With PBEsol+DMFT, we obtain for TiCoP (space group Pnma) a γel of 1.416 mJ/(mol K²).
With PBEsol+DMFT, we obtain for trigonal lithium titanium telluride (LiTiTe₂) (space group P3̄m1) a γel of 17.628 mJ/(mol K²).
Calculations on tetragonal scandium cobalt indium silicide (Sc₂Co₅InSi₂) (space group P4/mbm) with DFT-r2SCAN yield an E_above_hull of 100 meV/atom, an energy of cohesion of 4.74 eV/atom, a N(EF) of 0.37 per eV per atom, an unrenormalised electronic heat capacity coefficient of 8.8 mJ/(mol K²) and a ρ_calc of 6.68 g/cm³.
With PBEsol+DMFT, we obtain for monoclinic nickel tin antimonide (Ni₃Sn₂Sb₂) (space group Cm) a γel of 7.903 mJ/(mol K²).
Calculations on BaCa2P2 (space group P-3m1) with a learned potential, harmonic, on a structure that the potential relaxed and DFT didn't yield an ω_upper/ω_lower of the lowest phonon gap (MLIP, 1 if none) of 1, a ZPE (MLIP) of 32.1 meV/atom and a vibrational contribution to the entropy at T = 298 K (ML potential) of 166.0 J/(mol K).
Calculations on tetragonal intermetallic FeSn₄ (space group I4/mmm) with PBEsol+DMFT yield a γel of 13.470 mJ/(mol K²).
With DFT-r2SCAN, we obtain for orthorhombic intermetallic Sr₃Zn₂Al₃ (space group Cmcm) an E_above_hull of 24 meV/atom, an energy of cohesion of 2.65 eV/atom, a N(EF) of 0.56 per eV per atom, an unrenormalised electronic heat capacity coefficient of 10.56 mJ/(mol K²) and a ρ_calc of 3.67 g/cm³.
Calculations on monoclinic V₂W₂S₅Te₃ (space group Pm) with PBEsol+DMFT yield a γel of 20.51 mJ/(mol K²).
Calculations on orthorhombic CoFeCrYC (space group Pmmm) (biaxially strained by -3% in the (001) plane) with PBEsol+DMFT yield a γel of 32.205 mJ/(mol K²).
Calculations on monoclinic PrNaP₂S₆ (space group P2₁/c) with self-consistent phonons (a learned potential corrected by r2SCAN, on DFT's structure as the potential relaxed it when warm) yield a dynamical stabilization temperature (SCPH, r2SCAN-corrected potential) of 0.0 K, a lattice anharmonicity σ at 300 K (SCPH with an r²SCAN-corrected force field, zero-point effects omitted) of 0.19, a static-limit frequency of the lowest-lying mode that doubles the unit cell, from SCPH at 300 K with a machine-learned potential corrected to the r2SCAN level of 17 cm^-1, a static-limit frequency of the softest q = 0 optical phonon at 300 K from SCPH with a machine-learned force field corrected to r²SCAN of 49 cm^-1, a SCPH lowest static phonon frequency of the superlattice at 300 K with an interatomic potential corrected to the r2SCAN level of 17 cm^-1 and a lattice vibrational entropy at T = 300 K (SCPH, ML force field corrected to r2SCAN) of 287 J/(mol K).
With DFT-r2SCAN, we obtain for LaPt2Si2 (space group P21/c) an E_above_hull of 0.0 meV/atom, an energy of cohesion of 6.12 eV/atom, a N(EF) of 0.37 per eV per atom, an unrenormalised electronic heat capacity coefficient of 4.35 mJ/(mol K²), a ρ_calc of 10.58 g/cm³ and a SOC-corrected formation energy of -1.179 eV/atom.
Calculations on monoclinic Ge₃As₆S (space group C2/m) with PET-MAD, harmonic, at constant volume, on a structure that the potential relaxed and DFT didn't yield a MLIP harmonic CV(298 K) of 233 J/(mol K).